At the r2SCAN level, Mg4IrBi (C2/c) shows an energy above the ground-state hull of 71 meV atom⁻¹, an atomisation energy per atom of 2.98 eV/atom, a total DOS at the Fermi energy of 0.38 per eV per atom, a bare Sommerfeld coefficient of 5.34 mJ/(mol K²), a mass density of 5.63 g/cc and a heat of formation with spin-orbit effects included of -0.258 eV/atom.